C₇H₁₂N₂O₃ (space group P-1) / r²SCAN+rVV10 / C24 -1.0 GPa / C25 -0.2 GPa / C26 -0.3 GPa / C34 3.5 GPa / C35 1.2 GPa / C36 -1.3 GPa
Ir(111) on top of V-terminated V₂AlC(0001) (211 MAX type) / r²SCAN+rVV10 / interface distance d_int 2.14 Å
Mn₃Sb₄(N₂H₄)₂(OH)₂S₈ (space group P-1), (100)-oriented surface, SbH₂S-terminated, with H beneath / r²SCAN+rVV10 / mean in-plane tensile surface stress 0.1 N/m
GeSe₂ (space group I4/mcm) / r2SCAN (remark: doubtful: differences from other cells or methods may come from unequal k-meshes, smearings or other settings) / lowest Γ-point phonon frequency excluding acoustic modes (imaginary reported as negative) -107.7 cm⁻¹
CaGaN (space group P4/nmm) / HSE06+SOC / thermopower S (undoped, a direction, 300 K) -4 μV/K / thermopower S (undoped, a direction, 600 K) -9 μV/K / thermopower S (undoped, a direction, 900 K) -13 μV/K / intrinsic c-axis thermopower at 300 K 3 μV/K / intrinsic c-axis thermopower at 600 K 6 μV/K / intrinsic c-axis thermopower at 900 K 8 μV/K
C₆H₁₂PN₃ (space group R3m) / r2SCAN / shear modulus 5 GPa / tensile modulus 12 GPa
Sc₂RhIn₈ (space group P4/mmm) / r2SCAN / Bader volume averaged over Sc sites 13.2 Å³ / Bader volume averaged over Rh sites 21.0 Å³ / Bader volume averaged over In sites 24.5 Å³
B27 TiSi, under biaxial strain of -0.5% in the (001) plane / SevenNet-l3i5 (machine-learned potential) / volume 14.8 A^3/atom
Y₂PtCu₃Ge₄ (space group P-4m2) / r2SCAN / interband contribution to ε2 at 3 eV 12 / interband contribution to ε2 at 5 eV 8.9
RbNpSe2 (space group R-3m) / r²SCAN+rVV10 / energy above the hull (EAH) 0.0 meV atom⁻¹ / E_coh 4.58 eV per atom / ρ_calc 6.22 g cm⁻³ / ΔEf with SOC -1.744 eV per atom
YSiS3 (space group P21/c) / r2SCAN / C46 3.0 GPa
Sb₃SBr₇ (space group Cm) / r²SCAN+rVV10 / energy above the hull (EAH) 34 meV atom⁻¹ / E_coh 2.57 eV per atom / ρ_calc 4.42 g cm⁻³ / ΔEf with SOC -0.580 eV per atom
MgZn4Se2Te3 (space group I-4m2), -2.4% uniaxial strain along [001] / HSE06 / unit-cell parameter a 4.307 Å / unit-cell parameter c 29.22 Å / ρ_calc 5.065 g cm⁻³ / average nearest-neighbor distance ⟨dNN⟩ 2.585 Å / distance from magnesium to the closest atom in its first coordination shell 2.576 Å / first-shell Mg bond distance (max.) 2.576 Å
Cs₂CeMg₃Cl₁₂ (space group R-3m) / r²SCAN+rVV10 / energy above the hull (EAH) 101 meV atom⁻¹ / E_coh 3.74 eV per atom / ρ_calc 2.64 g cm⁻³
interface of Al₀.₈₁₂₅Ga₀.₁₈₇₅Sb with Al₀.₁₈₇₅Ga₀.₈₁₂₅Sb, pseudomorphic on GaSb(001) / HSE06+SOC / conduction band offset Ec(Al₀.₁₈₇₅Ga₀.₈₁₂₅Sb) − Ec(Al₀.₈₁₂₅Ga₀.₁₈₇₅Sb) -0.293 eV / valence band offset Ev(Al₀.₈₁₂₅Ga₀.₁₈₇₅Sb) − Ev(Al₀.₁₈₇₅Ga₀.₈₁₂₅Sb) -0.279 eV / theoretical band gap of Al₀.₈₁₂₅Ga₀.₁₈₇₅Sb 1.371 eV / theoretical band gap of Al₀.₁₈₇₅Ga₀.₈₁₂₅Sb 0.800 eV
BaLa₂BeO₅ (space group P2₁/c) / r2SCAN / shortest Be–O bond length 1.63 Å / shortest La–O bond length 2.43 Å / shortest Ba–O bond length 2.71 Å